First-principles data

According to r2SCAN meta-GGA, Y₂S₂Te (P3̄m1) has a volume of the unit cell of 133.2 Å³, a number of atoms in the cell of 5 and a volume per atom of 26.64 Å³. According to r2SCAN meta-GGA, Zr₅Pt₃ (P6₃/mcm) has a volume of the unit cell (Z = 2) of 318.6 Å³ and a volume per atom of 19.91 Å³.